DFT (r2SCAN) predicts that TaSc2CuN4 (Fmm2) has a unit cell volume (Z = 4) of 352.0 Å³.

r²SCAN+rVV10 predicts that NiNb4 (Fmmm) has a unit cell volume (Z = 4) of 326.5 Å³.

DFT (r2SCAN) predicts that InMn (P6/mmm) has a unit cell volume (6 atoms) of 127.9 Å³ and a volume per atom of 21.31 Å³.

PET-MAD-S 1.6+D3(BJ) (machine-learned potential) gives SrF2 (Pnma) a unit cell volume of 175.0 Å³ and a number of formula units Z of 4.

DFT (LDA) gives Zn5La (P6/mmm) a unit cell volume of 99.92 Å³ and a number of formula units Z of 1.

DFT (r2SCAN) gives AgCd (P-62m) a unit cell volume of 339.3 Å³ and a number of formula units Z of 9.

DFT (r2SCAN) predicts that GaWHf (Imma) has a unit cell volume of 208.0 Å³ and a number of atoms in the cell of 12.

DFT (r2SCAN) gives RbNb2O4 (Cmm2) a unit cell volume (28 atoms) of 426.7 Å³.

DFT-PBEsol gives Ni2YCaAs2 (P-3m1) a unit cell volume (Z = 1) of 109.5 Å³ and a volume per atom of 18.25 Å³.

hybrid DFT (HSE06) gives Na3H2F (I4/mmm) a unit cell volume (12 atoms) of 159.5 Å³.

r²SCAN+rVV10 predicts that K4La3YS8 (R-3m) has a unit cell volume (hexagonal axes) of 1339 Å³ and a number of atoms in the cell of 48.

DFT (LDA) predicts that ZnCd5S6 (P31m) has a unit cell volume of 280.3 Å³, a number of atoms in the cell of 12 and a volume per atom of 23.36 Å³.

r²SCAN+rVV10 predicts that ErCeK2Se4 (P2/m) has a unit cell volume of 236.0 Å³ and a number of formula units Z of 1.

r²SCAN+rVV10 predicts that C11H11N3S2 (P-1) has a unit cell volume of 548.6 Å³ and a number of formula units Z of 2.

MACE-MPA-0 (machine-learned potential) gives RuMgGe2O6 (C2/m) a unit cell volume (20 atoms) of 225.1 Å³.

MACE-MPA-0 (machine-learned potential) gives CdZnSeTe (P3m1) a unit cell volume of 119.6 Å³ and a number of formula units Z of 1.

DFT (r2SCAN) gives MgBe3Te4 (P-43m) a unit cell volume (8 atoms) of 202.9 Å³.

DFT (r2SCAN) gives AlV2C MAX phase (P63/mmc) a unit cell volume (Z = 2) of 94.62 Å³.

HSEsol predicts that ScBa2O4 (I4/mmm) has a unit cell volume (Z = 2) of 222.7 Å³.

MACE-MPA-0+D3(BJ) (machine-learned potential) gives ordered InAs0.25P0.25Sb0.5 (I-4) a unit cell volume of 488.9 Å³ and a number of atoms in the cell of 16.

DFT-PBEsol predicts that alpha-Ga2O3 (R-3c) has a unit cell volume (hexagonal axes) of 291.8 Å³ and a number of formula units Z of 6.

DFT (r2SCAN) predicts that Al9Co4Hf11 (Cmmm) has a unit cell volume (Z = 2) of 835.7 Å³.

HSE06+D3 predicts that NiPSe3 (R-3) (remark: not the ground state) has a unit cell volume (hexagonal axes, Z = 6) of 660.9 Å³ and a volume per atom of 22.03 Å³.

HISS gives Ni5Al (Pmmn) (remark: doubtful: it relaxed to a cell whose proportions differ from the given one's by over 8%) a unit cell volume of 143.9 Å³ and a number of atoms in the cell of 12.